Computed values

compound	space group	theory	result
wolframite InNbO₄	-	DFT-PBEsol	cell volume V (Z = 2) 144.7 Å³
Zn₄ScGaO₇ (zinc scandium gallium oxide)	P6₃/mmc, No. 194	DFT-PBEsol	cell volume V 300.7 Å³; number of atoms in the cell 26